Simulation summary

Sc₂Pd₃Zn₄ [C2/m] / r²SCAN / spectral reflectance R(λ) at 450 nm: 49 % / spectral reflectance R(λ) at 550 nm: 52 % / spectral reflectance R(λ) at 633 nm: 57 % / spectral reflectance R(λ) at 650 nm: 58 %
MnN₂Se₂ [C2/m] / r²SCAN+rVV10 (remark: metallic, and in good metals electrons carry most of the heat) / bulk-to-shear modulus ratio: 1.53 / speed of longitudinal sound waves: 2.87 km s⁻¹ / vt: 1.70 km s⁻¹ / Debye-averaged speed of sound: 1.88 km s⁻¹ / θD: 203 K / minimal lattice thermal conductivity (k_min): 0.46 W/mK
Fe₂Ti₃W(PO₄)₆ [P1] / r²SCAN+U / effective hole mass along a direction tilted 20° from the c axis: 37 mₑ
La₂Pt₃ZnAl₄ [P4̄m2] / r²SCAN / C_abs/V of a small sphere in water (400–700 nm): 25 μm²/μm³ / C_abs/V of a small sphere in water (700–1350 nm): 5.3 μm²/μm³
BaCu [P6₃/mmc] / r²SCAN / Tc with μ* = 0.10: 0.00 K / Tc with μ* = 0.16: 0.00 K
NaPbB₅O₉ [P2₁/c], point defect Na_{Pb}, at the allowed chemical potentials that minimize its formation energy / r²SCAN with HSE06 band edges (remark: further charges may be stable) / defect formation energy of the 0 charge state for EF at the valence band edge: 0.97 eV / defect formation energy of the -1 charge state for EF at the valence band edge: 3.03 eV
KAgIn₂Se₄ [R3̄m] / r²SCAN+rVV10 / atomic volume: 24.4 Å3/atom
In₅Al₂As₄Sb₃ [R3m] / SevenNet-l3i5 (machine-learned potential) / arithmetic mean of the Voigt and Reuss shear moduli: 18.25 GPa / E_Hill: 48.36 GPa / second-order elastic constant C11: 71.65 GPa / second-order elastic constant C12: 33.51 GPa / second-order elastic constant C13: 30.74 GPa / second-order elastic constant C33: 81.04 GPa
Gd₈Rh₅C₁₂ [C2/m] / r²SCAN / calculated band gap: 0.00 eV
Tb3Al [Pm-3m] / r²SCAN / number of electrons in occupied 5d states per Tb atom: 2.2 / occupied Tb 5d band center relative to the Fermi level: -1.28 eV / number of electrons in occupied 3p states per Al atom: 2.4 / occupied Al 3p band center relative to the Fermi level: -1.59 eV
NiGe [C2/m] / r²SCAN / 46 component of the elastic stiffness tensor in Voigt notation: -11.3 GPa
I-42d AgGaSe2(103) on I-42d CuInSe2(103), fit 2 / r²SCAN+rVV10 with HSE06 band edges (remark: not checked against measurements) / valence band step from CuInSe₂ to AgGaSe₂: -0.32 eV / conduction band step from CuInSe₂ to AgGaSe₂: 0.32 eV
MoMn4Zn [F-43m] / r²SCAN / abs(CQ) for Mn: 28.8 MHz / max. NQR freq. (Mn): 7.94 MHz / zz component of the Zn electric-field-gradient tensor in its principal axis system: -0.48 ×10²¹ V/m² / EFG asymmetry parameter η at the Zn site: 0.00 / abs(CQ) for Zn: 1.42 MHz / max. NQR freq. (Zn): 0.427 MHz
VCu₃ [Fm3̄m] / HSE / density of states within about 0.2 eV of the Fermi energy: 0.354 states/eV per atom / average Fermi velocity: 4.163 10⁵ m/s / arithmetic mean of the Voigt and Reuss shear moduli: 55.13 GPa / E_Hill: 148.2 GPa / ν_VRH: 0.344
ZrNi₂P₂ [P3̄m1] / r²SCAN+rVV10 / density of states within about 0.2 eV of the Fermi energy: 0.713 states/eV per atom
Pd₂CuGa₆ [P3̄m1] / r²SCAN / 11 component of the elastic stiffness tensor in Voigt notation: 137 GPa / 12 component of the elastic stiffness tensor in Voigt notation: 87.4 GPa / 13 component of the elastic stiffness tensor in Voigt notation: 83.0 GPa / 33 component of the elastic stiffness tensor in Voigt notation: 162 GPa / 44 component of the elastic stiffness tensor in Voigt notation: 26.8 GPa / 14 component of the elastic stiffness tensor in Voigt notation: -8.2 GPa
BaFeCr₂O₈ [C2/m] / r²SCAN+U / 44 component of the elastic stiffness tensor in Voigt notation: 26.2 GPa / 55 component of the elastic stiffness tensor in Voigt notation: 21.9 GPa / 66 component of the elastic stiffness tensor in Voigt notation: 23.3 GPa / 15 component of the elastic stiffness tensor in Voigt notation: -14.8 GPa / 25 component of the elastic stiffness tensor in Voigt notation: -8.4 GPa / 35 component of the elastic stiffness tensor in Voigt notation: -4.8 GPa
B4P3Sb [Amm2], -0.75% uniaxial strain along [100] / GLLB-SC / calculated direct band gap: 0.751 eV
CuNi₃Se₆ [R3] / r²SCAN / E_f: -0.24 eV/atom
ZrTaVO6 [P42nm], at 600 K / r²SCAN+U / median MFP of heat-carrying phonons: 13 nm / median group velocity vg of the heat carriers: 3.3 km s⁻¹ / median lifetime of the phonons responsible for heat conduction: 3.0 ps
SrHf₄(AsO₄)₆ [R3̄] / r²SCAN / atomic volume: 15.8 Å3/atom
NaAlS₂ [I4̄2d] / r²SCAN / calculated density: 2.10 g/cm3 / energy relative to the most stable decomposition products: -56 meV per atom / energy of cohesion: 4.07 eV/atom
Cs₂SrSnI₆ [Pmn2₁] / r²SCAN / net magnetic moment μ: 0.00 μB per atom
ordered In₀.₂₅Ga₀.₂₅Al₀.₅P [P4̄2m], +1.6% strain applied along the [001] axis / GFN1-xTB (tight binding) / min. optical phonon freq. at Γ (imag. as negative): 71.42 cm-1